| Compound | Symmetry | Theory | Conventional cell volume [Å³] | Number of atoms in the cell |
|---|---|---|---|---|
| ordered TlGaS1.5Te0.5 | #6 | PET-OMAD-S (machine-learned potential) | 195.7 | 8 |